First-principles data

Crystal  Symmetry  Theory  Result
SrGaS3  P-1  r2SCAN shifted to the HSE06 gap  refractive index for 589 nm light polarised at an angle of 33° to the a-axis 2.22; refractive index at 589 nm for light polarized at 47° to b 2.33; refractive index at 589 nm for light polarized at 49° to b 2.46
K2TlGa3F12  R-3m  r2SCAN shifted to the HSE06 gap  ordinary refractive index at 589 nm 1.50; refractive index for 589 nm light polarised parallel to the c-axis 1.52
Cs3Ce3ThTe8  R-3m  r2SCAN+rVV10 shifted to the HSE06 gap  ordinary refractive index at 589 nm 2.54; refractive index for 589 nm light polarised parallel to the c-axis 2.30
RbSrBiBr6  P-31c  r2SCAN+rVV10 shifted to the HSE06 gap  ordinary refractive index at 589 nm 1.94; refractive index for 589 nm light polarised parallel to the c-axis 1.93